DFT results

| Formula | Symmetry | Method | Remark | Calculated G0W0 direct quasiparticle gap [eV] |
|---|---|---|---|---|
| ilmenite-type zinc metatitanate | - | G0W0@r2SCAN | - | 5.18 |
| cubic dysprosia | - | G0W0@r2SCAN | 4f levels left out | 6.14 |
| Bi4O4Se3 | Amm2 | G0W0@r2SCAN | - | 1.87 |
| CaHf(AsO4)2 | C2/m | G0W0@r2SCAN | - | 6.73 |